Simulation summary

GeZr2C3 in P3m1, trigonal
functional: r2SCAN-L
unit cell volume (Z = 2): 181.4 Å³
volume per atom: 15.12 Å³

Ca3Pt2Si4 in C2/m, monoclinic
functional: r2SCAN
unit cell volume (Z = 2): 364.3 Å³

In4AsPSb2 in I-4
functional: r2SCAN
unit cell volume (16 atoms): 494.1 Å³
volume per atom: 30.88 Å³

CaCd2O3 in P-3m1, trigonal
functional: PBEsol
unit cell volume: 78.75 Å³
number of formula units Z: 1

CdPb2I6 in C2/m, monoclinic
functional: rVV10
unit cell volume: 739.3 Å³
number of atoms in the cell: 18
volume per atom: 41.07 Å³

LiN3 in R-3m
functional: HSE06
unit cell volume (hexagonal axes, Z = 3): 134.4 Å³

PbSiC2 in Pmm2, orthorhombic
functional: LDA
unit cell volume: 59.38 Å³
number of formula units Z: 1
volume per atom: 14.85 Å³

NbPt2Al5 in Fmmm, orthorhombic
functional: PET-OMat-S (machine-learned potential)
unit cell volume: 497.8 Å³
number of atoms in the cell: 32